Simulation summary

| formula | symmetry | theory | remark | result |
|---|---|---|---|---|
| CuNi2In | Cmcm | SevenNet-l3i5 (machine-learned potential) | - | conventional cell volume (Z = 4) 213.1 Å³ |
| face-centered cubic elemental silver | - | rev-vdW-DF2 | - | conventional cell volume (4 atoms) 69.94 Å³; volume per atom 17.48 Å³ |
| PbTiWO6 | No. 163 | r2SCAN meta-GGA | - | conventional cell volume (Z = 2) 247.7 Å³; volume per atom 13.76 Å³ |
| MgZn4Se4S | No. 5 | DFT (PBEsol) | doubtful: it relaxed to a cell whose proportions differ from the given one's by over 8% | conventional cell volume 447.9 Å³; number of formula units Z 2 |
| SnSi4Ge5 | Cm | optB88-vdW | - | conventional cell volume 472.6 Å³; number of atoms in the cell 20 |
| AgAu2Sc2InO6 | No. 12 | r2SCAN meta-GGA | - | conventional cell volume 677.8 Å³; number of formula units Z 4 |
| LiNbO3-type zinc metatitanate | - | rigid-ion Morse (force field) | - | conventional cell volume (hexagonal axes, Z = 6) 303.4 Å³; volume per atom 10.11 Å³ |
| C10H6Br2AgI4N2 | P-1 | rVV10 | - | conventional cell volume (Z = 1) 451.3 Å³ |
| YInAl6O12 | No. 1 | SevenNet-l3i5 (machine-learned potential) | - | conventional cell volume (20 atoms) 222.4 Å³ |
| caesium hexafluorozirconate (Cs2ZrF6) | No. 166 | r2SCAN meta-GGA | - | conventional cell volume (hexagonal axes, Z = 6) 1118 Å³; volume per atom 20.70 Å³ |
| B2 PtAl | No. 221 | DFT (PBEsol) | - | conventional cell volume 28.58 Å³; number of atoms in the cell 2; volume per atom 14.29 Å³ |
| Zr5GaSn3 | No. 193 | r2SCAN meta-GGA | - | conventional cell volume (Z = 2) 385.9 Å³ |
| Fe2SiO4 | I-42m | DFT-LDA | not the ground state | conventional cell volume (14 atoms) 157.6 Å³; volume per atom 11.26 Å³ |
| TlWCl6 | P42/mmc | r2SCAN+U+rVV10 | - | conventional cell volume 460.6 Å³; number of formula units Z 2 |
| LuNi2Al5 | No. 71 | DFT (PBE) | - | conventional cell volume (Z = 2) 258.4 Å³; volume per atom 16.15 Å³ |
| BaMn2Sn2 | No. 139 | r2SCAN meta-GGA | - | conventional cell volume (10 atoms) 265.8 Å³ |